{"formula": "cadmium thiogallate", "sg": "P4̄2m", "xc": "HSE06+D3", "magnetization M [μ_B/atom]": 0.0}
{"formula": "SrCoRh2O6", "sg": "P312", "xc": "r²SCAN+U", "remark": "the magnetic order is undecided", "magnetization M [μ_B/atom]": 0.0}
{"formula": "Na₂PtO₃", "sg": "C2/m", "xc": "DFT (PBE)", "magnetization M [μ_B/atom]": 0.0}
{"formula": "sodium metaborate", "sg": "R3̄m", "xc": "r2SCAN meta-GGA", "magnetization M [μ_B/atom]": 0.0}
{"formula": "LuTi3", "sg": "P63/mmc", "xc": "r2SCAN meta-GGA", "magnetization M [μ_B/atom]": 0.0}
{"formula": "BiSbTe₃", "sg": "R3m", "xc": "r²SCAN+rVV10", "magnetization M [μ_B/atom]": 0.0}
{"formula": "CaCd2In", "sg": "Fm-3m", "xc": "r2SCAN meta-GGA", "magnetization M [μ_B/atom]": 0.0}
{"formula": "SiH₃(OH)", "sg": "Cc", "xc": "r²SCAN+D4", "magnetization M [μ_B/atom]": 0.0}
{"formula": "NaFe₂As₂", "sg": "I4/mmm", "xc": "r2SCAN meta-GGA", "magnetization M [μ_B/atom]": 0.0}
{"formula": "YPtSn", "sg": "P6₃mc", "xc": "r2SCAN meta-GGA", "magnetization M [μ_B/atom]": 0.0}
{"formula": "RbCoBr₃", "sg": "P6₃/mmc", "xc": "r2SCAN meta-GGA", "magnetization M [μ_B/atom]": 0.0}
{"formula": "Li₃RhPd₂", "sg": "P6̄m2", "xc": "r2SCAN meta-GGA", "remark": "the magnetic order is undecided", "magnetization M [μ_B/atom]": 0.0}
{"formula": "TaO₂(ClO₂)", "sg": "P2₁", "xc": "r2SCAN meta-GGA", "magnetization M [μ_B/atom]": 0.0}
{"formula": "Ba2Ru3In", "sg": "R-3m", "xc": "r2SCAN meta-GGA", "remark": "the magnetic order is undecided", "magnetization M [μ_B/atom]": 0.5}
{"formula": "Cs₂KCeF₆", "sg": "Fm3̄m", "xc": "r2SCAN meta-GGA", "magnetization M [μ_B/atom]": 0.1}
{"formula": "SrCaHfIrO₆", "sg": "I4̄", "case": "uniaxial strain ε = +1.5% along [100]", "xc": "DFT (PBEsol)", "magnetization M [μ_B/atom]": 0.1}
{"formula": "RuAsP", "sg": "P2/m", "xc": "r²SCAN+rVV10", "magnetization M [μ_B/atom]": 0.0}
{"formula": "Mg₃Pd", "sg": "P6₃/mmc", "xc": "r2SCAN meta-GGA", "magnetization M [μ_B/atom]": 0.0}
{"formula": "MgB2H2F6", "sg": "R-3", "xc": "r2SCAN meta-GGA", "magnetization M [μ_B/atom]": 0.0}
{"formula": "U₂BN", "sg": "R3̄m", "xc": "r2SCAN meta-GGA", "magnetization M [μ_B/atom]": 0.0}
{"formula": "SrCaF4", "sg": "P21/m", "xc": "r2SCAN meta-GGA", "magnetization M [μ_B/atom]": 0.0}
{"formula": "Ca₂RuTcO₆", "sg": "P2₁/c", "xc": "r2SCAN meta-GGA", "magnetization M [μ_B/atom]": 0.0}
{"formula": "BaTc₂As₂", "sg": "I4/mmm", "xc": "r2SCAN meta-GGA", "remark": "the magnetic order is undecided", "magnetization M [μ_B/atom]": 0.3}
{"formula": "NiF4", "sg": "Cmce", "xc": "r2SCAN meta-GGA", "remark": "the magnetic order is undecided", "magnetization M [μ_B/atom]": 0.0}